Calculated properties

We ran DFT (r2SCAN) on AgIn₂ with gold occupying 2 out of 8 silver sites and aluminum occupying 2 out of 16 indium sites (remark: it fails the test of stability) and found that its reaction volume change ΔV/V_0 (elements → compound) is -2.94 %, its ΔH_f is -0.0658 eV/atom and its E_hull (compound itself excluded from the hull) is 0.066 eV/atom.